crystal; symmetry; method; remark; total magnetization per formula unit [Bohr magnetons]
Mn3CoNi4; P4/mmm; WC; another spin order may be lower; 8.28